Calculated properties

r2SCAN meta-GGA gives C₃GeSi₆ [R3m] (remark: without LO-TO splitting) a highest phonon wavenumber at q = 0 (without LO–TO splitting) of 773 1/cm.
r2SCAN meta-GGA predicts that VRu₃Si₂ [P4/mmm] has a number of 3d electrons per vanadium atom in filled states of 3.8, an occupied V 3d band center relative to the Fermi level of -2.54 eV, a number of 4d electrons per ruthenium atom in filled states of 7.5, an occupied Ru 4d band center relative to the Fermi level of -3.44 eV, a number of 3p electrons per silicon atom in filled states of 2.6 and an occupied Si 3p band center relative to the Fermi level of -5.35 eV.
GFN1-xTB (tight binding) gives ZrMoS₄ [Pmmn] (+3.6% axial strain along [100] at fixed cross-section) (remark: doubtful: it relaxed to a cell whose proportions differ from the given one's by over 8%; without LO-TO splitting) a highest phonon wavenumber at q = 0 (without LO–TO splitting) of 329 1/cm.
HSE06 hybrid DFT gives interstitial H in SiS2 [P21/c] a charge-state transition level (+/-) referenced to the VBM of 2.42 eV and a charge-state transition level (+/-) under the CBM of 1.66 eV.
r2SCAN meta-GGA gives the 193Ir Mössbauer resonance in Fe₂NiIr [Pmmm] an Ir isomer shift relative to Ir metal of 0.71 mm/s.
r2SCAN + SOC gives Ca₄Te₂SeS [P2/m] a VB spin splitting of 0.00 meV, a spin-splitting coefficient αVB of 0.00 eV Å, a CB spin splitting of 0.00 meV and a spin-splitting parameter α of the conduction band of 0.00 eV Å.
r2SCAN+rVV10 gives Si₀.₇₂Y₀.₂₈O₀.₇₈N₀.₇₂ glass (remark: a learned potential made the glass) a mean Born effective charge of nitrogen of -2.41 e, a mean Born effective charge of oxygen of -2.07 e, a mean Born effective charge of silicon of 3.21 e and a mean Born effective charge of yttrium of 3.71 e.
r2SCAN+rVV10 and r2SCAN predicts that Sn2(BF4)F3 [Pnma] has an electron Fröhlich coupling constant of 5.61 and an average LO phonon energy of 32 meV.
r2SCAN meta-GGA predicts that PbCu₃TeO₇ [Pnma] has an energy separation to the next valence band of the same spin of 0.00 eV.
r2SCAN meta-GGA predicts that HfW₂N₂ [Immm] has a calculated VBM–CBM gap of 0.00 eV.
r2SCAN+rVV10 with HSE06 band edges gives Pbcm CaNb2O4(010) on Pnma LaBO3(011) a valence band offset Ev(CaNb₂O₄) − Ev(LaBO₃) of 4.21 eV and a conduction band offset Ec(CaNb₂O₄) − Ec(LaBO₃) of -0.43 eV.
r2SCAN+U gives La₁₅Ni₈O₃₂ [Cm] an average Bader volume of La of 18.0 Å3, an average Bader volume of Ni of 7.8 Å3 and an average Bader volume of O of 12.8 Å3.
HSE06 hybrid DFT gives C₆H₄Br₂ClN [P2₁/c] a calculated min. direct gap of 4.17 eV and a calculated band gap with SOC of 4.09 eV.
r2SCAN meta-GGA predicts that Zr₂SiO₆ [P4₂/mnm] has a density ρ of 5.14 g/cm³, an energy relative to competing phases of 223 meV/atom and a cohesive energy per atom of 6.98 eV/atom.
CAM-B3LYP+SOC predicts that LaBiAl₂O₆ [R3] has a calculated lowest direct band-gap energy E_dir of 7.059 eV.
r2SCAN meta-GGA gives Au₂O₃ [Fdd2] a largest thickness-shear coupling k² of 2.3 %, a maximum e31,f of 0.34 C/m2 and a maximum harvesting FOM (e31,f)²/(ε_0ε_r) of 2.1 GPa.